DFT results

Calculations on VPd₆Hg (P4/mmm) with r²SCAN yield a unit-cell volume of 122.3 Å³ and a number of atoms in the cell of 8.
Calculations on LiCaBN₂ (I-4m2) with HSE06 yield a unit-cell volume (10 atoms) of 161.8 Å³ and a volume per atom of 16.18 Å³.
With r²SCAN, we obtain for CmVO4 (I41/amd) a unit-cell volume (24 atoms) of 342.0 Å³.
Calculations on Pd4AgAu5 (P4/mmm) with r²SCAN yield a unit-cell volume of 165.3 Å³, a number of atoms in the cell of 10 and a volume per atom of 16.53 Å³.
Calculations on MgPd3Ag2 (P-3m1) with r²SCAN yield a unit-cell volume of 95.41 Å³, a number of atoms in the cell of 6 and a volume per atom of 15.90 Å³.
With r²SCAN, we obtain for MgFe₃Al₂ (P-3m1) a unit-cell volume of 82.80 Å³, a number of atoms in the cell of 6 and a volume per atom of 13.80 Å³.
With PET-OMat-S (machine-learned potential), we obtain for wurtzite CdSe (P6₃mc) a unit-cell volume (4 atoms) of 119.6 Å³.
Calculations on Pb₅Ge₁₁ (P3m1) with r²SCAN yield a unit-cell volume (16 atoms) of 452.3 Å³.
Calculations on Y₂MnS₄ (Cmc2₁) with r²SCAN yield a unit-cell volume of 604.0 Å³, a number of formula units Z of 4 and a volume per atom of 21.57 Å³.
With r²SCAN, we obtain for ScAlO₃ (Pm-3m) a unit-cell volume of 47.06 Å³ and a number of atoms in the cell of 5.
With LDA, we obtain for VCu₃ (P6₃/mmc) (remark: not the ground state; doubtful) a unit-cell volume of 92.79 Å³ and a number of atoms in the cell of 8.
Calculations on LaCuSb₂ (P4/nmm) with PBE yield a unit-cell volume (Z = 2) of 201.6 Å³ and a volume per atom of 25.19 Å³.
With PET-MAD-S 1.6 (machine-learned potential), we obtain for Hf2AuCuSi4 (P-4m2) a unit-cell volume (Z = 1) of 127.0 Å³ and a volume per atom of 15.87 Å³.
With PBE, we obtain for TiRu2Al (P4/mmm) a unit-cell volume (Z = 1) of 56.48 Å³.
With r²SCAN, we obtain for Mn₂SbN (P-6m2) (remark: not the ground state) a unit-cell volume of 59.87 Å³ and a number of formula units Z of 1.
With r²SCAN+rVV10, we obtain for CoPS (P213) a unit-cell volume of 156.6 Å³ and a number of atoms in the cell of 12.
Calculations on Ir₂Ni (P-3m1) with PET-OMat-S (machine-learned potential) yield a unit-cell volume (3 atoms) of 40.37 Å³.
Calculations on YIr₂Ga₂ (I4/mmm) with MACE-MPA-0 (machine-learned potential) yield a unit-cell volume (10 atoms) of 180.6 Å³.
With r²SCAN+rVV10, we obtain for CoSi₂Bi (P-3m1) a unit-cell volume (8 atoms) of 146.0 Å³.
With vdW-DF-cx, we obtain for AlCl₃ (R-3c) a unit-cell volume (hexagonal axes, Z = 6) of 474.8 Å³ and a volume per atom of 19.78 Å³.
With r²SCAN, we obtain for Au₂In₃Ga₉ (Immm) a unit-cell volume (28 atoms) of 557.2 Å³ and a volume per atom of 19.90 Å³.
With PBE+D3(BJ), we obtain for GaB₅N₄P₂ (P3m1) a unit-cell volume (12 atoms) of 139.2 Å³.
Calculations on NbIr3 (Pm-3m) with r²SCAN yield a unit-cell volume (4 atoms) of 59.89 Å³ and a volume per atom of 14.97 Å³.
With PBE+U, we obtain for Li₁₆EuAl₁₂ (I-43m) a unit-cell volume of 1054 Å³ and a number of atoms in the cell of 58.